Simulation summary

According to r²SCAN+rVV10 with dielectric-dependent hybrid r²SCAN band edges, F-43m InP(100) on F-43m CdS(100), fit 2 (remark: this method missed its lab check) has a conduction offset (film less substrate) of -0.22 eV. Experiment gives the interface of InP with CdS a conduction band offset of 0.3 eV (in size, (100) face, crystalline CdS on InP(100), photoemission). At the r²SCAN+rVV10 with dielectric-dependent hybrid r²SCAN band edges level, the AgGaSe₂(101)/MgGeP₂(101) interface, fit 2 (remark: this method missed its lab check) shows a conduction offset (film less substrate) of -0.54 eV.